Calculations on SnVBr4 (tin vanadium bromide) [P2/m] with HSE yield a largest magnitude of the magnetisation integrated over one V-centred atomic sphere of 2.62 μ_B.
With HSE, we obtain for Ba3ScSn2O9 [P-3m1] a largest magnitude of the magnetisation integrated over one O-centred atomic sphere of 0.14 μ_B.
Calculations on TlMnInBr6 (thallium manganese indium bromide) [P-31c] with HSE yield a largest magnitude of the magnetisation integrated over one Mn-centred atomic sphere of 4.56 μ_B.
With HSE, we obtain for fluorite-type manganese(II) fluoride a largest magnitude of the magnetisation integrated over one Mn-centred atomic sphere of 4.41 μ_B. In experiments on MnF2 (rutile, P42/mnm), the ordered moment is 4.98 μB (for Mn, extrapolated to 0 K).